Computed values

Crystal & Space group & Functional & Result \\
\hline
InAl$_3$Sb$_2$As$_2$ & P3m1 & r2SCAN meta-GGA & volume of the unit cell 219.1 Å³; number of formula units Z 1 \\
HfTaN & P4/nmm & DFT (PBEsol) & unit-cell volume (Z = 2) 83.10 Å³; volume per atom 13.85 Å³ \\
O3-NaCoO$_2$ & - & DFT-LDA & volume of the conventional unit cell (hexagonal axes, 12 atoms) 107.4 Å³; volume per atom 8.954 Å³ \\
ScSbSe$_3$ & R3m & r2SCAN+rVV10 & conventional cell volume (hexagonal axes, 15 atoms) 382.3 Å³ \\
ordered Mo$_{0.75}$W$_{0.25}$ & Fm$\bar{3}$m & PET-OMat-S (machine-learned potential) & unit cell volume 254.2 Å³; number of atoms in the cell 16 \\
Ba$_2$YInTe$_5$ & Cmc2$_1$ & r2SCAN+D3 & conventional cell volume 1306 Å³; number of atoms in the cell 36 \\
Fe$_2$P$_3$O$_{10}$ & P2$_1$/m & PBE+U & volume of the conventional unit cell 360.3 Å³; number of atoms in the cell 30 \\
Sr$_3$Fe$_2$O$_5$ & Immm & HSE06+D3 & unit-cell volume (Z = 2) 280.6 Å³ \\